MnTaO4 (space group P2/c) was studied in r²SCAN+SOC, where its local orbital moment on Mn with [1 0 −0.71] as the spin quantisation axis equals -0.026 μ_B and its m_orb(Mn) for M ∥ b equals -0.023 μ_B.